First-principles data

Compound & Space group & Theory & Plasma energy [eV] & Fermi velocity vF (rms) [×10⁵ m/s] & Figure of merit ρ0λ [×10⁻¹⁶ Ω m²] & Minimum unscreened plasma frequency [eV] & max. plasma freq. [eV] & ρλ product along the best axis [×10⁻¹⁶ Ω m²] \\
\hline
CeEuN2 & No. 166 & r2SCAN & 0.86 & 0.84 & 73.4 & 0.67 & 0.93 & 60.6 \\
YMg3Pd2 & No. 71 & r2SCAN & 4.03 & 5.44 & 18.4 & 2.90 & 4.94 & 12.6 \\
Sr2Pd3AgIn4 & No. 115 & r2SCAN & 4.81 & 6.80 & 15.3 & 3.95 & 5.19 & 12.9 \\
Ni3VSe2S2 & Cmm2 & r2SCAN & 1.36 & 2.09 & 61.2 & 1.29 & 1.43 & 57.0 \\
YGaSi & No. 109 & r2SCAN & 2.17 & 4.87 & 56.0 & 2.04 & 2.24 & 51.4 \\
Ni6SnSb & No. 123 & r2SCAN & 3.08 & 3.25 & 17.8 & 2.83 & 3.20 & 16.4 \\
BaLa2Zn6 & No. 191 & r2SCAN & 3.48 & 3.49 & 16.1 & 3.22 & 3.95 & 12.1 \\
Sc3HfAs4 & No. 65 & r2SCAN & 4.12 & 7.63 & 22.3 & 4.09 & 4.18 & 21.8 \\